r2SCAN predicts that rhombohedral Ba2SrWO6 in R-3, No. 148 has a formation energy of -2.99 eV/atom.
r2SCAN with HSE06 band edges predicts that V_Ag in orthorhombic Na3AgO2 in Ibam, No. 72 (remark: further charges may be stable) has a transition level above valence band (0/-1) of 0.87 eV and a transition level below conduction band (0/-1) of 1.41 eV.
a learned potential, on a structure that the potential relaxed and DFT didn't gives rhombohedral Sr4Mg2B3C9O15N9 in R3, No. 146 a volume by a learned potential, on a structure that it relaxed and DFT didn't of 10.38 Å³ per atom, a formation energy by a learned potential, on a structure that it relaxed and DFT didn't of -1.733 eV per atom and an energy above rivals by a learned potential, on a structure that it relaxed and DFT didn't of 76 meV per atom.
r2SCAN predicts that tetragonal CePt2In7 in I4/mmm, No. 139 has a states at the Fermi level of 0.36 per eV per atom.